Simulation summary

potassium telluride in Fm-3m was studied in PET-MAD-S 1.6 (machine-learned potential), where its volume of the conventional unit cell (12 atoms) equals 542.1 Å³.
Within PET-MAD-S 1.6+D3(BJ) (machine-learned potential), BeHg3Se2Te2 in Cmm2 is found to have a volume of the unit cell of 452.7 Å³ and a number of atoms in the cell of 16.
Within DFT-r2SCAN, Nb6MoW2Pt3 in Immm is found to have a cell volume V of 402.9 Å³, a number of formula units Z of 2 and a volume per atom of 16.79 Å³.
Within DFT-PBE, HfNbTiO6 in Imm2 is found to have a volume of the conventional unit cell of 185.9 Å³, a number of atoms in the cell of 18 and a volume per atom of 10.33 Å³.
Within DFT-r2SCAN, Nb3PbC in Cmcm is found to have a volume of the conventional unit cell (Z = 4) of 341.8 Å³.
Within PET-MAD-S 1.6 (machine-learned potential), WRu in P4/mmm is found to have a unit cell volume of 29.62 Å³, a number of formula units Z of 1 and a volume per atom of 14.81 Å³.
Within DFT-r2SCAN, Ti3N2 in R-3c is found to have a volume of the conventional unit cell (hexagonal axes) of 333.6 Å³, a number of formula units Z of 6 and a volume per atom of 11.12 Å³.
Within rev-vdW-DF2, HfSSe in P3m1 is found to have a conventional cell volume (Z = 1) of 69.46 Å³.
rock-salt cadmium selenide was studied in AM05, where its unit cell volume equals 180.0 Å³, its number of atoms in the cell equals 8 and its volume per atom equals 22.50 Å³.
Within DFT-r2SCAN, Ca4Ga2N in I41/amd is found to have a cell volume of 643.2 Å³, a number of atoms in the cell of 28 and a volume per atom of 22.97 Å³.
HRhSe2 in Pmn21 was studied in DFT (LDA), where its conventional cell volume equals 137.9 Å³, its number of atoms in the cell equals 8 and its volume per atom equals 17.23 Å³.
Within SCAN+rVV10, PbMg2Se2Te in P3m1 is found to have a unit-cell volume of 148.9 Å³ and a number of atoms in the cell of 6.
Within PET-OMat-S (machine-learned potential), WC-type zirconium monosulfide in P-6m2 is found to have a volume of the unit cell (Z = 1) of 35.86 Å³ and a volume per atom of 17.93 Å³.
Tl2Ga2Se3Te in P3m1 was studied in PBE+D3(BJ), where its cell volume V (8 atoms) equals 227.4 Å³.
W10Hg3Si16 in I4/mmm was studied in r²SCAN+rVV10, where its unit cell volume equals 842.2 Å³ and its number of atoms in the cell equals 58.
NaAgGaBO4 in I-4 was studied in BLYP, where its cell volume (16 atoms) equals 186.6 Å³.